Computed values

Sc<sub>2</sub>AlCrS<sub>6</sub> (R3, no. 146)
functional: r²SCAN
mean spins with what they induce (Cr): 3 μB

MgGe<sub>2</sub>VO<sub>6</sub> (P2<sub>1</sub>/c, no. 14)
functional: r²SCAN
mean spins with what they induce (V): 2.91 μB

shandite-type Ni<sub>3</sub>Tl<sub>2</sub>S<sub>2</sub>
functional: r²SCAN
mean spins with what they induce (Ni): 0.21 μB

Sr<sub>2</sub>NiBr<sub>6</sub> (P2<sub>1</sub>/c, no. 14)
functional: r²SCAN+U+rVV10
mean spins with what they induce (Ni): 2 μB

NaVSi<sub>2</sub>O<sub>6</sub> pyroxene
functional: r²SCAN+U
mean spins with what they induce (V): 2 μB

BiNiIn<sub>2</sub>S<sub>6</sub> (P2<sub>1</sub>/m, no. 11)
functional: r²SCAN
remark: The state that began with all its spins parallel has lost its moments, and lies 27 meV per spin above this order in r2SCAN+rVV10, which is far less than parallel spins do in the model. So its spins don't follow the model, and none of these values can be relied on
mean spins with what they induce (Ni): 0.44 μB

KLiTcCl<sub>6</sub> (P-31c, no. 163)
functional: r²SCAN+rVV10
mean spins with what they induce (Tc): 3 μB

NiMn3O8 (R-3m)
functional: r²SCAN+U+rVV10
mean spins with what they induce (Mn): 3 μB